Task: estimate the r2SCAN result for AlCuLa (space group P2_1/c).
Answer: mean Bader basin volume (La) 24.0 Å³, mean Bader basin volume (Cu) 23.8 Å³ and mean Bader basin volume (Al) 18.2 Å³

Q: What does PBEsol give for NaSb3O4Br2 (space group Amm2)?
A: The static dielectric constant is 32.

Task: estimate the HSE06 with spin–orbit coupling result for electrons in SrCaO2 (space group I41/amd).
Answer: Seebeck coefficient at 600 K (doping 1e+18 per cm³) -597 μV/K, Seebeck coefficient at 600 K (doping 1e+19 per cm³) -401 μV/K, Seebeck coefficient at 600 K (doping 1e+20 per cm³) -218 μV/K and Seebeck coefficient at 600 K (doping 1e+21 per cm³) -74 μV/K

Task: estimate the r2SCAN result for PuAc2Cs2O6 (space group C2/m).
Answer: mean electron effective mass 6.40 electron masses